{"compound": "FeZrCl6", "space_group": "C2/c", "method": "r²SCAN+U+rVV10", "formation energy from the elements [eV per atom]": -1.76}
{"compound": "Na2MgF4", "space_group": "I4/mmm", "method": "DFT (r2SCAN)", "formation energy from the elements [eV per atom]": -3.29}
{"compound": "HfPdSb", "space_group": "Pnma", "method": "DFT (r2SCAN)", "formation energy from the elements [eV per atom]": -0.62}
{"compound": "MnCo3B2", "space_group": "Fmm2", "method": "DFT (r2SCAN)", "formation energy from the elements [eV per atom]": -0.26}